Simulation summary

[GGA-PBEsol] ordered ZnSe0.125Te0.875 [P-42m]: volumetric mass density = 5.712 g/cm³, mean nearest-neighbour distance = 2.575 Å, cell parameter a = 6.014 Å, c lattice constant = 12.02 Å, mean bond length between the Zn site and its 4 nearest neighbours = 2.604 Å